At the DFT-r2SCAN level, BaSr2Cu2Sc2O5S2 (I4/mmm) shows a total magnetic moment per formula unit of 0.00 μB.
According to DFT (LDA), CoNi6Pt (#123) (remark: another spin order may be lower) has a total magnetic moment per formula unit of 5.75 μB.
According to mBEEF, Co2GeMg (#123) has a total magnetic moment per formula unit of 0.48 μB.
At the DFT-PBE level, CCl2Gd2 (#164) shows a total magnetic moment per formula unit of 14.0 μB.